Computed values

Task: estimate the a learned potential, quasi-harmonic to first order, on a structure that the potential relaxed and DFT didn't result for trigonal YPtAsO6 [P312, no. 149].
Answer: mean linear thermal expansion at 300 K by a learned potential 3.4 10⁻⁶/K, mean linear thermal expansion from 300 to 1000 K by a learned potential 4.7 10⁻⁶/K, mean Grüneisen parameter at 300 K by a learned potential 0.72, thermal pressure coefficient at 300 K by a learned potential 1.78 MPa/K, thermal expansion along a at 300 K by a learned potential 3.1 10⁻⁶/K and thermal expansion along b at 300 K by a learned potential 3.1 10⁻⁶/K